Simulation summary

- Sr4SnW2O12 (R-3): DFT (r2SCAN) calculated minimum direct band gap 3.81 eV
- monoclinic O3 Sr1 Te1 (P2$_1$/c): hybrid DFT (HSE06) calculated minimum direct band gap 5.22 eV, calculated E$_{gap}$ with SO coupling 5.07 eV, calculated density 5.02 g/cc, E$_{hull}$ (compound itself excluded from the hull) -16 meV atom⁻¹; vs expt.: O3 Sr1 Te1 (phase not stated): density = 4.82 g/cm³
- zinc-blende AlSb: B3LYP calculated minimum direct band gap 2.25 eV; vs expt.: smallest direct gap = 2.15 eV
- monoclinic Ce1 La2 Te6 Tl3 (C2/m): hybrid DFT (HSE06) calculated minimum direct band gap 2.11 eV
- RbK2NaBr4 (Cmcm): r2SCAN+rVV10 calculated minimum direct band gap 4.62 eV
- tetragonal Li1 N1 P1 Pa1 (P4/nmm): hybrid DFT (HSE06) calculated minimum direct band gap 0.58 eV, calculated E$_{gap}$ with SO coupling 0.40 eV, calculated direct band gap with SOC 0.47 eV
- ZnInAlSe4 (I-4): hybrid DFT (HSE06) calculated minimum direct band gap 2.55 eV, calculated E$_{gap}$ with SO coupling 2.41 eV, calculated direct band gap with SOC 2.41 eV
- CdGeAsP (I212121): hybrid DFT (HSE06) calculated minimum direct band gap 1.05 eV, calculated E$_{gap}$ with SO coupling 1.02 eV
- rhombohedral Ce1 O12 Rb2 W3 (R$\bar{3}$m): hybrid DFT (HSE06) calculated minimum direct band gap 3.33 eV, calculated E$_{gap}$ with SO coupling 3.25 eV, calculated direct band gap with SOC 3.25 eV
- MgH2Te2 (P-3m1): hybrid DFT (HSE06) calculated minimum direct band gap 2.99 eV, calculated E$_{gap}$ with SO coupling 2.79 eV
- C12H11ClFeO (P21): hybrid DFT (HSE06) calculated minimum direct band gap 3.96 eV, calculated E$_{gap}$ with SO coupling 3.91 eV
- RbPbIF2 (Cmcm): DFT (r2SCAN) calculated minimum direct band gap 3.81 eV, calculated E$_{gap}$ with SO coupling 3.14 eV
- trigonal Ca1 Cl2 Eu1 H2 O2 (P3m1): hybrid DFT (HSE06) calculated minimum direct band gap 2.84 eV
- Rb3Tm2BiTe6 (C2/m): r2SCAN+rVV10 (remark: 4f levels left out) calculated minimum direct band gap 2.64 eV
- orthorhombic Cr1 Cs1 Cu1 F6 (Imma): r2SCAN+U calculated minimum direct band gap 0.97 eV
- monoclinic Al1 Cd1 Cu1 Te3 (Cm): hybrid DFT (HSE06) calculated minimum direct band gap 1.47 eV, calculated density 5.40 g/cc, E$_{hull}$ (compound itself excluded from the hull) 19 meV atom⁻¹
- trigonal In6 O7 Si2 (P$\bar{3}$): hybrid DFT (HSE06) calculated minimum direct band gap 1.00 eV, calculated E$_{gap}$ with SO coupling 0.79 eV
- tetragonal Ag2 Ge1 Hg1 Se4 (I$\bar{4}$2m): hybrid DFT (HSE06) calculated minimum direct band gap 0.51 eV, calculated E$_{gap}$ with SO coupling 0.42 eV
- stillwellite-type BaBPO$_5$: GW (G0W0 from r2SCAN) calculated minimum direct band gap 8.92 eV, Z factor at the valence band edge 0.81, quasiparticle renormalization factor Z at the CBM 0.87, calculated E$_{gap}$ with SO coupling 8.93 eV, calculated direct band gap with SOC 8.93 eV
- rhombohedral C4 Cs3 F4 O12 Pb5 Po1 Rb1 (R3m): hybrid DFT (HSE06) calculated minimum direct band gap 2.79 eV
- orthorhombic Br2 Cd1 I2 K2 (Ama2): hybrid DFT (HSE06) calculated minimum direct band gap 4.27 eV, calculated E$_{gap}$ with SO coupling 3.99 eV, calculated direct band gap with SOC 3.99 eV
- Na3LaNd2Se6 (C2/m): r2SCAN+rVV10 (remark: 4f levels left out) calculated minimum direct band gap 2.51 eV
- orthorhombic As4 Se3 (Pnma): hybrid DFT (HSE06) calculated minimum direct band gap 2.03 eV, calculated E$_{gap}$ with SO coupling 2.03 eV
- triclinic C$_{32}$H$_{26}$O$_6$ (P$\bar{1}$): hybrid DFT (HSE06) calculated minimum direct band gap 3.01 eV, calculated E$_{gap}$ with SO coupling 2.99 eV